{"formula": "Sc2IrGa8", "sg": "P4/mmm", "xc": "r²SCAN", "formation enthalpy [eV atom⁻¹]": -0.5}
{"formula": "C12H12CdO6", "sg": "C2/c", "xc": "r2SCAN+rVV10", "formation enthalpy [eV atom⁻¹]": -0.5}
{"formula": "LuIrO4", "sg": "#13", "xc": "r²SCAN", "formation enthalpy [eV atom⁻¹]": -2.0}
{"formula": "β-VO(SO4)", "sg": "#62", "xc": "r2SCAN+U", "formation enthalpy [eV atom⁻¹]": -1.9, "experiment": "VO(SO4) (phase not stated): formation enthalpy -1309 kJ/mol (298 K)"}
{"formula": "Au5InGa", "sg": "#123", "xc": "r²SCAN", "formation enthalpy [eV atom⁻¹]": -0.1}
{"formula": "Ga2Al2As3Sb", "sg": "#38", "xc": "PBEsol+D3(BJ)", "remark": "doubtful: it includes the strain energy of another functional's geometry", "formation enthalpy [eV atom⁻¹]": -0.2}
{"formula": "Ca2AuGa7", "sg": "#99", "xc": "r²SCAN", "formation enthalpy [eV atom⁻¹]": -0.5}
{"formula": "C20H36NiS8", "sg": "P-1", "xc": "r2SCAN+rVV10", "formation enthalpy [eV atom⁻¹]": -0.1}
{"formula": "RuMn2Al3", "sg": "#123", "xc": "r²SCAN", "remark": "doubtful", "formation enthalpy [eV atom⁻¹]": -0.5}
{"formula": "Ca8AuSb5", "sg": "I-4", "xc": "r2SCAN+rVV10", "formation enthalpy [eV atom⁻¹]": -1.2}
{"formula": "ZrNi3Si2", "sg": "#191", "xc": "r²SCAN", "formation enthalpy [eV atom⁻¹]": -0.7}
{"formula": "PdTe4", "sg": "#166", "xc": "r2SCAN+rVV10", "formation enthalpy [eV atom⁻¹]": -0.1}